Calculated properties

r2SCAN run on La3CoIn3Si2 (space group P-62m) finished: volume scaling exponent of the magnetic moment = 1.90, incompressibility K = 70.5 GPa
r2SCAN+rVV10 run on bilayer AlS finished: normal stiffness = 45.3 GPa/nm, tangential interface stiffness (K_t) = 11.2 GPa/nm, van der Waals gap (nucleus to nucleus) = 3.28 Å
PET-MAD-S 1.6 (machine-learned potential) run on SrAg2GaGe (space group I4mm), neutral Ag vacancy defect, 25-site supercell, all Δμ = 0 relative to the elemental phases finished: ΔE_f = 1.00 eV
HSE06 with spin–orbit coupling run on TiP-type HfAs, conduction electrons finished: highest power factor normalised by the relaxation time at 300 K = 7.1 ×10¹⁰ W/(m K² s), highest power factor normalised by the relaxation time at 600 K = 22 ×10¹⁰ W/(m K² s), highest power factor normalised by the relaxation time at 900 K = 33 ×10¹⁰ W/(m K² s)
r2SCAN with spin–orbit coupling run on Sc2GeO5 (space group C2/c), electrons finished: Seebeck coefficient α for a doping density of 1e+18/cm³ at 600 K = -709 μV K⁻¹, Seebeck coefficient α for a doping density of 1e+19/cm³ at 600 K = -512 μV K⁻¹, Seebeck coefficient α for a doping density of 1e+20/cm³ at 600 K = -319 μV K⁻¹, Seebeck coefficient α for a doping density of 1e+21/cm³ at 600 K = -150 μV K⁻¹
r2SCAN+U+rVV10 run on CsBe2VCl8 (space group R-3) finished: hull distance = 39 meV per atom, mass per unit volume = 2.89 g/cm3
r2SCAN run on Mn3Co20B6 (space group Fm-3m) finished: formation energy from the elements = -0.13 eV atom⁻¹
HSE06 with spin–orbit coupling run on ordered ZnGe0.5Si0.5P2 (space group I-4) finished: thermoelectric power of the undoped crystal parallel to the a axis at 900 K = 246 μV K⁻¹
the free ion's multiplets run on LiTb2Ir2 (space group Immm) finished: effective paramagnetic moment μ_eff of the isolated f-electron ion at 300 K = 9.7 Bohr magnetons
r2SCAN run on LaHgGe (space group C2/m) finished: germanium 4s occupation number per atom = 1.4, mean energy of the filled germanium 4s states measured from the Fermi level = -8.61 eV, germanium 4p occupation number per atom = 2.8, mean energy of the filled germanium 4p states measured from the Fermi level = -2.81 eV
HSE06 with spin–orbit coupling run on Sb2Se3 (space group P2_1/m), conduction electrons finished: Seebeck coefficient α for a doping density of 1e+19/cm³ at 900 K = -283 μV K⁻¹, Seebeck coefficient α for a doping density of 1e+20/cm³ at 900 K = -184 μV K⁻¹, Seebeck coefficient α for a doping density of 1e+21/cm³ at 900 K = -91 μV K⁻¹
r2SCAN+rVV10 run on Y4Te2SeS4 (space group C2/m) finished: 44 component of the elastic stiffness tensor in Voigt notation = 32.3 GPa, 55 component of the elastic stiffness tensor in Voigt notation = 34.7 GPa, 66 component of the elastic stiffness tensor in Voigt notation = 28.6 GPa, 15 component of the elastic stiffness tensor in Voigt notation = -2.5 GPa, 25 component of the elastic stiffness tensor in Voigt notation = -1.7 GPa, 35 component of the elastic stiffness tensor in Voigt notation = -1.1 GPa
r2SCAN+U run on CoPtAsO6 (space group P-31c) finished: As quadrupolar coupling constant C_Q (absolute value) = 24.9 MHz, frequency of the uppermost As NQR line = 12.4 MHz, zz component of the O electric-field-gradient tensor in its principal axis system = -11.8 ×10²¹ V/m², EFG asymmetry parameter η at the O site = 0.41, O quadrupolar coupling constant C_Q (absolute value) = 7.33 MHz, frequency of the uppermost O NQR line = 2.13 MHz
r2SCAN run on Mg4Zr (space group I4/mmm) finished: ρ × λ (worst axis) = 27.6 ×10⁻¹⁶ Ω m²
r2SCAN with spin–orbit coupling run on PdAu2F6 (space group P-1) (remark: The undoped crystal's own electrons and holes change the coefficient by 10 μV/K or more up to 10²⁰ per cm³ at 600 K and up to 10²¹ at 900 K, and the second set's often at heavier doping and lower temperature too. Those values, of which some even have their sign reversed, hang on the gap, and on giving electrons and holes the same relaxation time. r2SCAN usually makes a gap too narrow. HSE06 gives these bands a gap of 1.90 eV; The holes are so heavy that they may hop rather than move in bands, which the calculation assumes) finished: 300 K thermoelectric power (TEP) without doping = -595 μV K⁻¹, 600 K thermoelectric power (TEP) without doping = -409 μV K⁻¹, 900 K thermoelectric power (TEP) without doping = -320 μV K⁻¹
PBEsol run on Au2InSb (space group Pm) finished: average DOS within approximately ±0.4 eV of the Fermi level = 0.392 states/eV per atom
r2SCAN with spin–orbit coupling run on Cu2ZnSiTe2S2 (space group C2), hole carriers (remark: The undoped crystal's own electrons and holes change the coefficient by 10 μV/K or more up to 10¹⁸ per cm³ at 900 K, and the second set's often at heavier doping and lower temperature too. Those values hang on the gap, and on giving electrons and holes the same relaxation time. r2SCAN usually makes a gap too narrow. HSE06 gives these bands a gap of 1.66 eV) finished: Seebeck coefficient α for a doping density of 1e+18/cm³ at 900 K = 663 μV K⁻¹, Seebeck coefficient α for a doping density of 1e+19/cm³ at 900 K = 547 μV K⁻¹, Seebeck coefficient α for a doping density of 1e+20/cm³ at 900 K = 353 μV K⁻¹, Seebeck coefficient α for a doping density of 1e+21/cm³ at 900 K = 176 μV K⁻¹
r2SCAN run on Cs2Rb2HFBr2 (space group P2/m) finished: mean clamped-ion dielectric constant = 2.498, isotropically averaged refractive index n(λ → ∞) = 1.581
r2SCAN run on PbRhTeO6 (space group P-31c) finished: effective mass of holes in the a–b plane = 2.5 mₑ, hole eff. mass (c direction) = 3.0 mₑ
band alignment in G0W0 (on r2SCAN's bands) run on (312)-oriented ordered Cd0.8Zn0.2Te surface (space group I-4) finished: E_vac − E_VBM (G0W0, lowest-energy surface) = 6.29 eV, depth of the G0W0 quasiparticle conduction band edge below the vacuum level = 4.39 eV
r2SCAN run on Mg2Pd2Zn15 (space group R-3m) finished: plasma frequency = 4.63 eV, rms Fermi velocity ⟨v_F²⟩^(1/2) = 7.58 ×10⁵ m/s, ρλ = 18.7 ×10⁻¹⁶ Ω m², minimum plasma frequency = 4.58 eV, ħω_p (max) = 4.72 eV, product of resistivity and electron mean free path along the most favourable axis = 18.6 ×10⁻¹⁶ Ω m²
DD-RSH-CAM run on kesterite Cu2ZnSnS4, vanadium on the Sn site finished: (0/-) CTL below the CBM = 1.36 eV
r2SCAN run on Mg4Ir7Si6 (space group Im-3m) finished: reflectivity for light of wavelength 450 nm = 41 %, reflectivity for light of wavelength 550 nm = 43 %, reflectivity for light of wavelength 633 nm = 41 %, reflectivity for light of wavelength 650 nm = 41 %
r2SCAN run on Sc3ZnGa2 (space group P4/mmm) finished: incompressibility = 84 GPa